First-principles data

Q: What does r²SCAN give for Rh3AuAl4 [P4/mmm]?
A: The unit-cell volume (8 atoms) is 111.4 Å³.

Task: estimate the SevenNet-l3i5 (machine-learned potential) result for Sr2HfBiO6 [No. 14].
Answer: unit-cell volume 298.5 Å³, number of formula units Z 2 and volume per atom 14.93 Å³

Task: estimate the SevenNet-0 (machine-learned potential) result for Nb$_{2}$Se$_{5}$ (niobium selenide) [P2/m].
Answer: unit-cell volume (Z = 1) 209.7 Å³

Q: What does r2SCAN+rVV10 give for Ge3SiAs4Se4 [Pnn2]?
A: The unit-cell volume is 610.1 Å³ and the number of formula units Z is 2.